1. Ir2B [Fdd2, orthorhombic]: r2SCAN plasma frequency 3.02 eV, Fermi-surface rms average of v_F 2.23 ×10⁵ m/s, ρ_0 × λ 13.2 ×10⁻¹⁶ Ω m², smallest principal plasma frequency 2.76 eV, largest principal value of ω_p 3.35 eV, resistivity–mean free path product along the best axis 11.8 ×10⁻¹⁶ Ω m²
2. Mn3NiPd12 [P4/mmm, tetragonal]: r2SCAN plasma frequency 5.34 eV, Fermi-surface rms average of v_F 4.29 ×10⁵ m/s, ρ_0 × λ 10.1 ×10⁻¹⁶ Ω m², smallest principal plasma frequency 5.18 eV, largest principal value of ω_p 5.42 eV, resistivity–mean free path product along the best axis 9.61 ×10⁻¹⁶ Ω m²
3. Ba2NiOsO6 [Fm-3m, cubic]: r2SCAN+U plasma frequency 1.42 eV, Fermi-surface rms average of v_F 1.23 ×10⁵ m/s, ρ_0 × λ 33.7 ×10⁻¹⁶ Ω m², spin polarization P of the electric current 100 %
4. Ti11Co4Al9 [Cmmm, orthorhombic]: r2SCAN plasma frequency 1.72 eV, Fermi-surface rms average of v_F 1.93 ×10⁵ m/s, ρ_0 × λ 36.5 ×10⁻¹⁶ Ω m², smallest principal plasma frequency 1.42 eV, largest principal value of ω_p 2.10 eV, resistivity–mean free path product along the best axis 28.0 ×10⁻¹⁶ Ω m²
5. Y3HfNi8 [R3m, rhombohedral]: r2SCAN plasma frequency 2.71 eV, Fermi-surface rms average of v_F 2.69 ×10⁵ m/s, ρ_0 × λ 19.2 ×10⁻¹⁶ Ω m², smallest principal plasma frequency 2.48 eV, largest principal value of ω_p 2.82 eV, resistivity–mean free path product along the best axis 17.9 ×10⁻¹⁶ Ω m²
6. BiScS2 [C2/c, monoclinic]: r2SCAN+rVV10 plasma frequency 4.21 eV, Fermi-surface rms average of v_F 11.6 ×10⁵ m/s, ρ_0 × λ 32.5 ×10⁻¹⁶ Ω m², smallest principal plasma frequency 0.76 eV, largest principal value of ω_p 5.41 eV, resistivity–mean free path product along the best axis 20.1 ×10⁻¹⁶ Ω m²
7. TaZn [Cmme, orthorhombic]: r2SCAN plasma frequency 5.37 eV, Fermi-surface rms average of v_F 7.12 ×10⁵ m/s, ρ_0 × λ 13.0 ×10⁻¹⁶ Ω m², smallest principal plasma frequency 3.84 eV, largest principal value of ω_p 6.11 eV, resistivity–mean free path product along the best axis 9.64 ×10⁻¹⁶ Ω m²
8. La3Al2O7 [I4/mmm, tetragonal]: r2SCAN plasma frequency 1.88 eV, Fermi-surface rms average of v_F 2.87 ×10⁵ m/s, ρ_0 × λ 47.4 ×10⁻¹⁶ Ω m², smallest principal plasma frequency 0.45 eV, largest principal value of ω_p 2.28 eV, resistivity–mean free path product along the best axis 33.3 ×10⁻¹⁶ Ω m²
9. La2AuAs [Cmcm, orthorhombic]: r2SCAN+rVV10 plasma frequency 2.59 eV, Fermi-surface rms average of v_F 3.50 ×10⁵ m/s, ρ_0 × λ 29.0 ×10⁻¹⁶ Ω m², smallest principal plasma frequency 1.13 eV, largest principal value of ω_p 3.10 eV, resistivity–mean free path product along the best axis 19.9 ×10⁻¹⁶ Ω m²
10. CrZn5 [Cmmm, orthorhombic]: r2SCAN plasma frequency 4.73 eV, Fermi-surface rms average of v_F 6.07 ×10⁵ m/s, ρ_0 × λ 14.4 ×10⁻¹⁶ Ω m², smallest principal plasma frequency 4.33 eV, largest principal value of ω_p 5.28 eV, resistivity–mean free path product along the best axis 12.6 ×10⁻¹⁶ Ω m²
11. TiSbSe4 [C2/m]: r2SCAN+rVV10 plasma frequency 2.69 eV, Fermi-surface rms average of v_F 4.34 ×10⁵ m/s, ρ_0 × λ 33.3 ×10⁻¹⁶ Ω m², smallest principal plasma frequency 1.23 eV, largest principal value of ω_p 3.58 eV, resistivity–mean free path product along the best axis 21.7 ×10⁻¹⁶ Ω m²
12. Ca2Co2SiC [Immm, orthorhombic]: r2SCAN plasma frequency 3.61 eV, Fermi-surface rms average of v_F 5.98 ×10⁵ m/s, ρ_0 × λ 24.6 ×10⁻¹⁶ Ω m², smallest principal plasma frequency 0.69 eV, largest principal value of ω_p 4.61 eV, resistivity–mean free path product along the best axis 16.7 ×10⁻¹⁶ Ω m²
13. MgHf2Zr3 [P4/mmm, tetragonal]: r2SCAN plasma frequency 3.88 eV, Fermi-surface rms average of v_F 3.59 ×10⁵ m/s, ρ_0 × λ 12.8 ×10⁻¹⁶ Ω m², smallest principal plasma frequency 2.94 eV, largest principal value of ω_p 4.27 eV, resistivity–mean free path product along the best axis 10.3 ×10⁻¹⁶ Ω m²
14. Ba3Ag2Al4 [C2/m, monoclinic]: r2SCAN plasma frequency 2.41 eV, Fermi-surface rms average of v_F 3.22 ×10⁵ m/s, ρ_0 × λ 29.0 ×10⁻¹⁶ Ω m², smallest principal plasma frequency 1.80 eV, largest principal value of ω_p 3.13 eV, resistivity–mean free path product along the best axis 17.4 ×10⁻¹⁶ Ω m²
15. Sr2Pt4Sn3Ge [P-4m2, tetragonal]: r2SCAN plasma frequency 4.65 eV, Fermi-surface rms average of v_F 6.60 ×10⁵ m/s, ρ_0 × λ 15.5 ×10⁻¹⁶ Ω m², smallest principal plasma frequency 2.54 eV, largest principal value of ω_p 5.40 eV, resistivity–mean free path product along the best axis 11.3 ×10⁻¹⁶ Ω m²
16. Ba3CaPd [Pm-3m, cubic]: r2SCAN plasma frequency 2.59 eV, Fermi-surface rms average of v_F 4.48 ×10⁵ m/s, ρ_0 × λ 33.4 ×10⁻¹⁶ Ω m²